r2SCAN+rVV10 run on Gd2PCl2 (P-3m1) finished: net magnetic moment = 0.00 μB/formula unit
HSE06 hybrid DFT run on RbPbIO6 (P6322) finished: net magnetic moment = 0.00 μB/formula unit
r2SCAN+rVV10 run on ScGaO3 (C2/m) finished: net magnetic moment = 0.00 μB/formula unit
HSE06 hybrid DFT run on SrMgSbH (P3m1) finished: net magnetic moment = 0.00 μB/formula unit
r2SCAN meta-GGA run on tellurium trioxide (TeO3) (C2) finished: net magnetic moment = 0.00 μB/formula unit
r2SCAN meta-GGA run on MgFeCl6 (R-3) (remark: another spin order may be lower) finished: net magnetic moment = 4.02 μB/formula unit
r2SCAN+rVV10 run on NbSb3O7 (P-1) finished: net magnetic moment = 0.00 μB/formula unit
r2SCAN+rVV10 run on CaTa2F12 (P21) finished: net magnetic moment = 0.00 μB/formula unit
r2SCAN+U+rVV10 run on In2CrF4 (P2/m) finished: net magnetic moment = 0.00 μB/formula unit
r2SCAN+rVV10 run on BaScPt2Bi2 (P3m1) finished: net magnetic moment = 0.00 μB/formula unit
r2SCAN+rVV10 run on TlAlTi2O6 (C2/m) finished: net magnetic moment = 0.00 μB/formula unit
r2SCAN meta-GGA run on Mn2AgSnS4 (I-42m) finished: net magnetic moment = 0.00 μB/formula unit